Calculated properties

[r2SCAN+rVV10] triclinic C8H6BrN3O2 (space group P-1, No. 2): ΔHf = -0.23 eV/atom
[DFT (r2SCAN)] hexagonal NaGaGe (space group P6_3/mmc, No. 194): ΔHf = -0.22 eV/atom
[DFT (r2SCAN)] Ti3VN4 (space group Cmmm): ΔHf = -1.79 eV/atom
[DFT-LDA] Zr4Si4SeS3 (space group I4mm): ΔHf = -1.35 eV/atom